Formula & Symmetry & Functional & Result \\
\hline
monoclinic Nb12WO33 & - & PBEsol & cell volume V (Z = 2) 1269 Å³ \\
YRuSn2 & Cmcm, orthorhombic & r2SCAN & volume of the conventional unit cell 346.7 Å³; number of formula units Z 4 \\